First-principles data

According to r2SCAN+rVV10 with HSE06 band edges, Cmce Ba5Sb4(001) on P4/nmm BaHBr(001) has a valence offset (film less substrate) of 3.47 eV and a conduction offset (film less substrate) of 0.101 eV. According to r2SCAN+rVV10 with HSE06 band edges, Pnma BaCeO3(010) on P-4m2 InGaSb2(001) [zincblende (100)] has a valence offset (film less substrate) of -2.82 eV and a conduction offset (film less substrate) of 0.965 eV. At the r2SCAN+rVV10 with HSE06 band edges level, the ErAuSn(110)/YNiSb(110) heterojunction (remark: 4f levels left out) shows a valence offset (film less substrate) of 0.537 eV and a conduction offset (film less substrate) of 0.163 eV. At the r2SCAN+rVV10 with HSE06 band edges level, the silica(100) (I-42d)/ScNiSb(110) heterojunction shows a valence offset (film less substrate) of -4.82 eV and a conduction offset (film less substrate) of 2.65 eV. According to r2SCAN+rVV10 with dielectric-dependent hybrid r2SCAN band edges, the copper gallium diselenide (110)/copper(I) chloride (110) heterojunction (remark: this method missed its lab check) has a valence offset (film less substrate) of 0.93 eV and a conduction offset (film less substrate) of -0.79 eV. At the r2SCAN+rVV10 with HSE06 band edges level, the PbTi3O7(100)/cesium lead chloride (110) heterojunction shows a valence offset (film less substrate) of -1.50 eV and a conduction offset (film less substrate) of 0.232 eV. According to r2SCAN+rVV10 with HSE06 band edges, the molybdenum diselenide (0001)/lithium oxide (111) heterojunction has a valence offset (film less substrate) of 0.31 eV and a conduction offset (film less substrate) of -4.95 eV. According to r2SCAN+rVV10 with HSE06 band edges, the osmium diantimonide (010)/molybdenum diselenide (0001) heterojunction has a valence offset (film less substrate) of -0.198 eV and a conduction offset (film less substrate) of -0.715 eV. According to r2SCAN+rVV10 with HSE06 band edges, the thallium tetrafluoroaluminate (001)/ferroelectric orthorhombic hafnium oxide (100) heterojunction has a valence offset (film less substrate) of 1.54 eV and a conduction offset (film less substrate) of 0.76 eV. At the r2SCAN+rVV10 with HSE06 band edges level, the Ca3Ti2O7(100)/strontium peroxide (001) heterojunction shows a valence offset (film less substrate) of 0.223 eV and a conduction offset (film less substrate) of -0.449 eV. According to r2SCAN+rVV10 with HSE06 band edges, the rhombohedral alumina(01-12)/cadmium cyanamide (01-12) heterojunction, coincidence cell 2 has a valence offset (film less substrate) of -1.38 eV and a conduction offset (film less substrate) of 3.22 eV. According to r2SCAN+rVV10 with HSE06 band edges, the indium antimonide (110)/Bi2Al4O9(010) heterojunction has a valence offset (film less substrate) of 2.44 eV and a conduction offset (film less substrate) of -1.34 eV.